## Ag2AlCrO4 (R-3m)
r²SCAN results
magnetic moment: 0.00 μB per formula unit

## CdCo3O4 (No. 115)
GGA-PBE results
remark: not the ground state
magnetic moment: 8.67 μB per formula unit

## NdP2PdRh (No. 129)
r²SCAN results
remark: 4f moments left out
magnetic moment: 0.00 μB per formula unit

## Bi2PbTl (No. 187)
r²SCAN results
magnetic moment: 0.00 μB per formula unit

## CoFe2Pd9 (No. 123)
r²SCAN results
magnetic moment: 12.23 μB per formula unit

## BZT (barium zinc tantalate)
r2SCANh results
magnetic moment: 0.00 μB per formula unit

## Ba3CrO6 (No. 36)
r²SCAN results
magnetic moment: 0.00 μB per formula unit

## Hg3I4Zn (No. 2)
r2SCAN+D4 results
magnetic moment: 0.00 μB per formula unit

## Sc3Se4 (No. 65)
r²SCAN results
magnetic moment: 0.00 μB per formula unit

## As2BaNi2O8 (No. 148)
GGA-PBE results
magnetic moment: 0.00 μB per formula unit

## NaO6PbVZr (No. 160)
r²SCAN results
magnetic moment: 0.00 μB per formula unit

## Ir2SiO7 (R-3m)
r2SCAN+rVV10 results
magnetic moment: 0.00 μB per formula unit

## PNO5 (P21)
r2SCAN+rVV10 results
magnetic moment: 0.00 μB per formula unit

## Au4In3Mn (No. 139)
WC results
remark: another spin order may be lower
magnetic moment: 4.05 μB per formula unit

## GdTe2 (P4/nmm)
PBEsol+SOC results
remark: other calculations of this phase find no net moment
magnetic moment: 6.91 μB per formula unit

## O5Sn2Sr (No. 136)
r²SCAN results
magnetic moment: 0.00 μB per formula unit

## Ga4Mn3 (No. 71)
HLE17 results
remark: another spin order may be lower
magnetic moment: 9.92 μB per formula unit

## CoMn2Sn3 (No. 65)
GGA-PBEsol results
magnetic moment: 4.94 μB per formula unit

## AsAuK2 (No. 63)
GGA-PBE results
magnetic moment: 0.00 μB per formula unit

## CuPPtS2 (No. 36)
r²SCAN results
magnetic moment: 0.00 μB per formula unit

## Ba3In2N4 (C2/c)
r²SCAN results
magnetic moment: 0.00 μB per formula unit

## AuAl5Si4 (P3)
r²SCAN results
magnetic moment: 0.00 μB per formula unit

## CdHgP8 (No. 2)
r2SCANh results
magnetic moment: 0.00 μB per formula unit

## CeNi2Al3 (P6/mmm)
LAK results
remark: in its own antiferromagnetic order
magnetic moment: 0.00 μB per formula unit

## beta-tungsten oxide (O29W10)
MS2 results
magnetic moment: 0.00 μB per formula unit

## MoN4Sc3 (No. 221)
HSE results
magnetic moment: 0.00 μB per formula unit

## Pb2NiZn7O10 (P3m1)
r²SCAN results
remark: another spin order may be lower
magnetic moment: 2.0 μB per formula unit

## GaNb3RhV3 (No. 146)
GGA-PBE results
magnetic moment: 0.00 μB per formula unit

## As16BeCa7Mn16 (No. 8)
HSE results
magnetic moment: 0.00 μB per formula unit

## FePd4V (No. 65)
MGGAC results
remark: another spin order may be lower
magnetic moment: 1.57 μB per formula unit

## SmTiGe (I4/mmm)
r²SCAN results
remark: doubtful: the cell isn't fully relaxed
magnetic moment: 7.10 μB per formula unit

## MnTe2Ti (No. 164)
r2SCAN+rVV10 results
magnetic moment: 0.00 μB per formula unit